Simulation summary

r2SCAN meta-GGA run on MgPtRhSc (space group F-43m) finished: density = 9.53 g/cm³, energy above competing phases = -9 meV/atom, cohesive energy = 5.22 eV/atom, states at Fermi level = 0.42 per eV per atom
r2SCAN meta-GGA run on Gd2MoO6 (space group Ccce) finished: largest atomic moment = 6.85 μB, magnetisation = 0.00 T, lead of parallel spins over the best other order = -4 meV per magnetic atom
PBE force theorem, mean field run on Co3Ge2Mn2Ni (space group I-42d), transition: Curie finished: mean-field Curie temperature by the force theorem = 1156 K
DFT (PBEsol) run on β-sodium azide, at 2.5 GPa finished: lowest optical phonon at the zone centre (negative if imaginary) = 136.9 cm⁻¹
PBE+D3(BJ) run on Sb2S3 (antimony trisulfide) (space group C2/m), two-dimensional crystal, 1 layer finished: cleavage energy = 0.31 J/m2
HSE06 hybrid DFT run on K6O2(O2) (space group C2/m) finished: calculated band gap = 3.37 eV
r²SCAN+U run on Ba8Mn13O40Pd3 (space group P2/m) finished: volume = 12.4 Å³/atom
DFT (PBEsol) run on B2 RhY (remark: without LO-TO splitting) finished: top optical phonon = 146 cm-1
r²SCAN+rVV10 run on CsSnF3 (cesium tin fluoride) (space group Cmcm) finished: net moment = 0.00 μB/atom
DFT-LDA run on CdI2-type hafnium diselenide, two-dimensional crystal, 4 layers finished: cleavage energy = 0.26 J/m2
PBEsol with the coupling to phonons run on fluorite-type niobium dihydride finished: Sommerfeld coefficient γ = 3.00 mJ/(mol K²)
r²SCAN+rVV10 run on LaPtI (space group P-3m1) finished: energy of formation = -1.45 eV/atom
HSE06 hybrid DFT run on As2CuLiSr2 (space group Pmmn) finished: calculated least direct gap = 1.19 eV
r2SCAN meta-GGA run on GaNScZr (space group P6_3mc) finished: density = 5.73 g/cm³, energy above competing phases = 124 meV/atom, cohesive energy = 5.66 eV/atom, states at Fermi level = 0.25 per eV per atom
r2SCAN meta-GGA run on Cl6Ra2Sr (space group P-3m1) finished: electronic permittivity = 2.77
DFT (PBEsol) run on Ta2Si (ditantalum silicide) (space group I4/mcm) finished: resistivity times mean free path, ρλ (along c) = 16.11 10⁻¹⁶ Ω m²